{"formula": "Ba2ZnAg3Sn4", "sg": "P-4m2, #115", "case": "using the Ba2MgAg3Sn4 cell parameters", "xc": "PBEsol", "DOS near EF (about ±0.2 eV) [states/eV per atom]": 0.437}
{"formula": "MgHgSn2As4", "sg": "I-4, #82", "case": "Sb-for-Sn substitution (SbSn), 2d (0, 0.5, 0.75), growth limit minimizing the defect's ΔHf", "xc": "r²SCAN+rVV10 with HSE06 band edges", "formation energy at the VBM for charge state +1 [eV]": 0.23, "formation energy at the VBM for charge state 0 [eV]": 0.68}
{"formula": "AlN/In0.0625Al0.1875Ga0.75N on AlN(0001)", "xc": "HSE06 + SOC", "conduction band offset of the second layer with respect to the first layer [eV]": -1.430, "theoretical Eg(first layer) [eV]": 5.636, "theoretical Eg(second layer) [eV]": 3.364}
{"formula": "LaPd2SiH", "sg": "Cmcm, #63", "xc": "HSE06", "theoretical band gap [eV]": 0.0}